First-principles data

With DFT-r2SCAN, we obtain for U$_2$CuAuSn$_2$ (#187) (superlattice with 1/1 periodicity) a formation energy per atom of -0.2 eV per atom.
With HSE06 + SOC, we obtain for the Zn$_{0.5625}$Cd$_{0.4375}$S$_{0.75}$Te$_{0.25}$/MgS heterojunction grown on GaAs(001) a conduction band step from Zn$_{0.5625}$Cd$_{0.4375}$S$_{0.75}$Te$_{0.25}$ to MgS of 0.928 eV, a valence band step from MgS to Zn$_{0.5625}$Cd$_{0.4375}$S$_{0.75}$Te$_{0.25}$ of 1.882 eV, a computed band gap of Zn$_{0.5625}$Cd$_{0.4375}$S$_{0.75}$Te$_{0.25}$ of 1.725 eV and a computed band gap of MgS of 4.534 eV.
Calculations on Pnma InSbS3(001) on Pmn21 AgCu2PS4(010) with r2SCAN+rVV10 with HSE06 band edges yield a valence band step from AgCu$_2$PS$_4$ to InSbS$_3$ of -0.507 eV and a conduction band step from AgCu$_2$PS$_4$ to InSbS$_3$ of -0.849 eV.
Calculations on C$_{13}$H$_{13}$NO$_2$ (#4) with r2SCAN+rVV10 yield an effective electron mass in the b direction of 0.91 m_e, an electron m* at 21° relative to the a axis of 4.5 m_e and a m$_e$* at 4° from [101] of 12 m_e.
Calculations on GaSF (#160) with r2SCAN+D3(BJ) (remark: without LO-TO splitting) yield an ω$_{max}$(Γ) of 650 cm-1.
Calculations on Zn on N's site in Zn2VN3 (Cmc21) (site 4a at 0 0.35 0.85) with DD-RSH-CAM (remark: further charges may be stable) yield a transition level ε(+2/+3) measured from the VBM of 0.94 eV, a transition level ε(+2/+3) measured down from the CBM of 1.82 eV, a transition level ε(+1/+2) measured from the VBM of 1.38 eV and a transition level ε(+1/+2) measured down from the CBM of 1.38 eV.
With DFT-r2SCAN, we obtain for Ca$_2$Rh$_2$Tl$_3$ (#12) an electron occupation of the 4d subshell per rhodium atom of 8.6, a DOS-weighted average of E − E$_F$ over occupied Rh 4d states of -1.84 eV, an electron occupation of the 6s subshell per thallium atom of 1.4, a DOS-weighted average of E − E$_F$ over occupied Tl 6s states of -6.83 eV, an electron occupation of the 6p subshell per thallium atom of 2.2 and a DOS-weighted average of E − E$_F$ over occupied Tl 6p states of -2.65 eV.
With DFT (LDA), we obtain for the (100) surface plane of CoAgAl$_2$ (#119) (slab thickness = 11.0 Å) (remark: doubtful: it includes the strain energy of another functional's geometry) an E$_{surf}$ of 1.7 J m⁻².